## 6H-zinc selenide (10-10), half a layer of ZnSe termination above ZnSe, from the bulk band edges
DFT-HSE06 results
surface electron affinity: 4.0 eV
expt.: ZnSe (F-43m): surface electron affinity = 4.09 eV (approximate value)

## SeS (Fddd), (010) surface, ending in S over 2 Se, from the bulk band edges
DFT-HSE06 results
surface electron affinity: 3.8 eV

## RbMgCl3 (P63/mmc), (10-11) surface, ending in RbCl2 (out of RbCl3) over RbCl, from the bulk band edges
r2SCAN+rVV10 results
surface electron affinity: 1.1 eV

## YOF (Pnma), (100) surface, ending in F over Y, from the bulk band edges
DFT-r2SCAN results
surface electron affinity: 1.6 eV